First-principles data

Calculations on FeCd2SeTe2 (space group C2/m) with GGA-PBEsol yield a ρ of 7.196 g/cm^3.